Computed values

1. Zn2EuP2 (space group #164): r2SCANh Debye temp. 357 K